Q: What does r2SCAN+rVV10 give for C7H13IO5 (C2, #5)?
A: The energy above hull is 222 meV/atom, the cohesive energy is 4.29 eV/atom, the density is 2.06 g/cm³ and the formation energy with spin-orbit coupling is -0.439 eV/atom.

Q: What does rev-vdW-DF2 give for SnSiSe3 (Cc)?
A: The density is 4.38 g/cm³ and the energy above competing phases is 44 meV/atom.

Task: estimate the r2SCAN+rVV10 result for La4AsP2Se (P2/m, #10).
Answer: elastic constant (C11) 134 GPa, elastic constant (C12) 40.6 GPa, elastic constant (C13) 55.3 GPa, elastic constant (C22) 135 GPa, elastic constant (C23) 55.6 GPa and elastic constant (C33) 120 GPa

Task: estimate the DFT (r2SCAN) result for hexagonal Na3P (P63/mmc).
Answer: energy above hull 0.0 meV/atom, cohesive energy 2.12 eV/atom and density 1.80 g/cm³
In the lab, it shows a density of 1.74 g/cm³ (Na3As type, 298 K).